Simulation summary

At the optPBE-vdW level, trigonal Ba3FeSn2O9 in P-3m1 shows a magnetic moment per formula unit of 4.00 μB.
According to HSEsol, U2Co3Si in P63/mmc (remark: other calculations of this phase find no net moment) has a magnetic moment per formula unit of 2.00 μB.
According to r2SCAN+rVV10, orthorhombic Cs5NiAs2 in Cmcm has a magnetic moment per formula unit of 0.00 μB.
According to PBEsol, orthorhombic Fe7Co5Pt2 in Cmmm (remark: another spin order may be lower) has a magnetic moment per formula unit of 29.36 μB.
According to r²SCAN, Ta8N13 in Amm2 has a magnetic moment per formula unit of 0.00 μB.
According to LDA, D019 WCo3 (remark: doubtful: the smearing may have much effect on the result) has a magnetic moment per formula unit of 0.00 μB.
At the vdW-DF2 level, tetragonal CuAs2O4 in P42/mbc (remark: in its own antiferromagnetic order) shows a magnetic moment per formula unit of 0.00 μB.
According to r2SCAN+rVV10, monoclinic InTcI6 in C2/m has a magnetic moment per formula unit of 0.00 μB.
According to PBE, orthorhombic IrCo2Ni in Pmmm (remark: not the ground state) has a magnetic moment per formula unit of 4.07 μB.
At the PBEsol level, rhombohedral BaYS2 in R-3m shows a magnetic moment per formula unit of 0.00 μB.
According to PBE+U, cubic CuO2 in Fd-3m (remark: another spin order may be lower) has a magnetic moment per formula unit of 1.02 μB.
According to r²SCAN, monoclinic Zr3MoN5 in P21/m has a magnetic moment per formula unit of 0.00 μB.